DFT results

With r2SCAN, we obtain for LaRhGa2 [Cmmm] a theoretical density of 7.60 g/cm3, a signed distance to the hull of all other phases (positive above) of 41 meV/atom, an energy of cohesion of 4.59 eV per atom and a D(EF) of 0.68 per eV per atom.
With r2SCAN, we obtain for Ag2CdO4 [I4_1/amd] an in-plane electron effective mass m*ab of 1.0 m₀ and a conduction-band effective mass along c of 5.8 m₀.
With r2SCAN, we obtain for a (001) slab of Sr2CuO3 (distrontium cuprate) [Immm] (top layer O, then Sr) a mean in-plane tensile surface stress of 1.9 N/m.
Calculations on YSc2MgRh4 [R-3m] with r2SCAN yield a cell volume per atom of 16.9 Å^3/atom.
Calculations on Pm-3m LaPb3(110) on F-43m BeTe(110) with r2SCAN+rVV10 with HSE06 band edges (remark: this method failed a lab check: a barrier's change between two metals on one substrate) yield an electron injection barrier of 1.15 eV and a hole injection barrier of 1.23 eV.
Calculations on Zr4Tc [I4/m] (spin-orbit: if heavy) with isotropic Eliashberg theory in r2SCAN yield a superconducting Tc within the isotropic approximation to Eliashberg theory of 4.4 K.
With r2SCAN, we obtain for LaAu2(SO4)4 [C2/m] (temperature: 300 K) a grain-interior phonon thermal conductivity parallel to a at 100 nm grain size of 1.1 W/(m K), an intragranular κ_lat along the b axis (grain size 100 nm) of 2.4 W/(m K) and a c-axis lattice thermal conductivity of a single 100 nm grain of 1.1 W/(m K).
With r2SCAN+D3(BJ)-ATM, we obtain for C12H8N2Te4 [P-1] a heat of formation of 0.21 eV per atom.